* Ba2AgWO6 [C2/m]: r2SCAN shifted to the HSE06 gap calculated absorption onset relative to the band gap 0.05 eV, lowest photon energy with direct absorption coefficient α_dir ≥ 10 μm⁻¹ 1.93 eV, photovoltaic efficiency limit of a 0.5 μm film from direct optical transitions 23.9 %
* SnRuTe [P21/c]: r2SCAN shifted to the HSE06 gap calculated absorption onset relative to the band gap 0.51 eV, lowest photon energy with direct absorption coefficient α_dir ≥ 10 μm⁻¹ 1.31 eV, α_direct at λ = 589 nm 25 per μm, photovoltaic efficiency limit of a 0.5 μm film from direct optical transitions 14.4 %
* LiCaUN3 [P21/m]: r2SCAN shifted to the HSE06 gap with spin–orbit coupling calculated absorption onset relative to the band gap 0.04 eV, lowest photon energy with direct absorption coefficient α_dir ≥ 10 μm⁻¹ 3.07 eV, α_direct at λ = 589 nm 0.00 per μm, photovoltaic efficiency limit of a 0.5 μm film from direct optical transitions 13.5 %
* MgNb4VO12 [P1]: r2SCAN+U shifted to the HSE06 gap calculated absorption onset relative to the band gap 0.05 eV, lowest photon energy with direct absorption coefficient α_dir ≥ 10 μm⁻¹ 1.81 eV, α_direct at λ = 589 nm 13 per μm, photovoltaic efficiency limit of a 0.5 μm film from direct optical transitions 28.0 %
* C18H13ClN2O [P-1]: r2SCAN+rVV10 shifted to the HSE06 gap calculated absorption onset relative to the band gap 0.00 eV, α_direct at λ = 589 nm 0.00 per μm, photovoltaic efficiency limit of a 0.5 μm film from direct optical transitions 19.8 %
* Bi2CuInSe5 [Cmc21]: r2SCAN shifted to the HSE06 gap with spin–orbit coupling calculated absorption onset relative to the band gap 0.31 eV, lowest photon energy with direct absorption coefficient α_dir ≥ 10 μm⁻¹ 1.47 eV, α_direct at λ = 589 nm 38 per μm, photovoltaic efficiency limit of a 0.5 μm film from direct optical transitions 18.9 %
* MgCrVS4 [Imma]: r2SCAN shifted to the HSE06 gap calculated absorption onset relative to the band gap 0.00 eV, lowest photon energy with direct absorption coefficient α_dir ≥ 10 μm⁻¹ 1.77 eV, α_direct at λ = 589 nm 21 per μm, photovoltaic efficiency limit of a 0.5 μm film from direct optical transitions 28.2 %
* Ca2MgBi2 [Ibam]: r2SCAN shifted to the HSE06 gap with spin–orbit coupling calculated absorption onset relative to the band gap 0.41 eV, lowest photon energy with direct absorption coefficient α_dir ≥ 10 μm⁻¹ 1.81 eV, α_direct at λ = 589 nm 21 per μm, photovoltaic efficiency limit of a 0.5 μm film from direct optical transitions 18.9 %